{"formula": "Gd₃Ga₅O₁₂ garnet", "xc": "HSE06+D3", "calculated minimum vertical gap between the valence and conduction bands [eV]": 5.32, "experiment": "band gap = 5.7 eV (garnet, 298 K)"}
{"formula": "K₂MgU₂Te₆", "sg": "C2/m", "xc": "DFT-HSE06", "calculated minimum vertical gap between the valence and conduction bands [eV]": 1.42}